Computed values

## KBCl4 (potassium tetrachloroborate) [P21/m, #11]
r2SCAN+rVV10 results
mean atoms-in-molecules (AIM) charge on K: 0.88 e
mean atoms-in-molecules (AIM) charge on B: 2.05 e
mean atoms-in-molecules (AIM) charge on Cl: -0.73 e

## Ag3Sc(PO4)2 [C2/m]
r2SCAN results
remark: has imaginary modes
wavenumber of the most imaginary phonon mode: -82 cm^-1
largest phonon frequency in the Brillouin zone: 1161 cm^-1
highest zone-centre LO frequency: 1161 cm^-1

## TlCrVCl6 [P-31c, #163]
r2SCAN + SOC results
MAE density: -0.033 MJ/m³
anisotropy energy E_ani: -0.025 meV per magnetic atom
spin magnetization μ₀M: 0.29 T

## RbCuRhCl6 [C2, #5]
r2SCAN+rVV10 results
VB effective density of states at room temperature: 2.9e+20 per cm³
splitting between the top valence band and the next same-spin band: 0.15 eV
separation of the valence-band edges of the two spin channels: 0.17 eV

## GaAl3N4 [Pm, #6], holmium-on-gallium substitution, at the defect's most favorable μ limit
r2SCAN with HSE06 band edges results
defect formation energy with EF halfway between the VBM and CBM: 1.94 eV

## Zr6TiSb2 [P-62m, #189]
r2SCAN results
Sb NQCC (absolute value): 38.4 MHz
highest NQR transition frequency for Sb: 11.5 MHz

## InGeTe3 [P-31m]
rVV10 results
average volume per atom: 33 Å³ per atom

## K4PdAs2S8 [P-1, #2]
r2SCAN+rVV10 results
elastic tensor component C45: 1.1 GPa
elastic tensor component C46: 0.6 GPa
elastic tensor component C56: -2.7 GPa

## HfTi2Ir [Immm, #71]
r2SCAN results
Hf 5d partial density of states at the Fermi level per eV per Hf atom: 0.43
Ti 3d partial density of states at the Fermi level per eV per Ti atom: 0.78
Ir 5d partial density of states at the Fermi level per eV per Ir atom: 0.36

## CaYAu5Ga2 [P4/mmm, #123]
r2SCAN results
principal EFG component Vzz at the Ca site: 1.37 ×10²¹ V/m²
asymmetry parameter η of the Ca EFG tensor: 0.00
Ca NQCC (absolute value): 1.35 MHz
highest NQR transition frequency for Ca: 0.289 MHz
principal EFG component Vzz at the Y site: -1.70 ×10²¹ V/m²
asymmetry parameter η of the Y EFG tensor: 0.00

## Ba3CoO4 [C2/c, #15]
r2SCAN+U results
mean atoms-in-molecules (AIM) charge on Ba: 1.51 e
mean atoms-in-molecules (AIM) charge on Co: 1.02 e
mean atoms-in-molecules (AIM) charge on O: -1.39 e

## MgZn2S3 [Cmc21]
r2SCAN with independent particles and HSE06's gap, where absorption reaches 1 per μm results
absorption onset (α = 1 μm⁻¹): 3.86 eV

## CeVO4 (cerium vanadate) [I41/amd, #141], absolute temperature 300 K
r2SCAN+U results
upper cut-off frequency enclosing 50% of the integrated spectral thermal conductivity κ(ω): 61 cm^-1
upper cut-off frequency enclosing 90% of the integrated spectral thermal conductivity κ(ω): 162 cm^-1

## Zr5ZnSb3 [P63/mcm, #193]
r2SCAN results
elastic tensor component C11: 232 GPa
elastic tensor component C12: 75.6 GPa
elastic tensor component C13: 59.6 GPa
elastic tensor component C33: 243 GPa
elastic tensor component C44: 64.9 GPa

## Pb4H6Cl10Si4 [P-1], at 3 GPa
r2SCAN+D3(BJ) results
electron effective mass m*: 0.53 m_e

## CmAs, film with its surfaces parallel to the (001) planes, approximately 12 Å thick
HISS results
total magnetic moment per atom: 3.5 Bohr magnetons per atom